SevenNet-l3i5+D3(BJ) (machine-learned potential) run on Gd3CuO6 (P-1) finished: lowest optical-branch frequency at the BZ center (negative for an imaginary mode) = 76.31 cm⁻¹
r²SCAN run on ScAg2BO4 (No. 82), +1.2% shear strain between [100] and [001] finished: lowest optical-branch frequency at the BZ center (negative for an imaginary mode) = 62.33 cm⁻¹, ε∞ (isotropic average) = 4.583, isotropically averaged refractive index n(λ → ∞) = 2.141
MACE-MPA-0 (machine-learned potential) run on Nb4MoCN4 (No. 156) finished: lowest optical-branch frequency at the BZ center (negative for an imaginary mode) = 77.31 cm⁻¹
PBEsol run on NbCsCl6 (No. 148), at 6 GPa finished: lowest optical-branch frequency at the BZ center (negative for an imaginary mode) = 79.04 cm⁻¹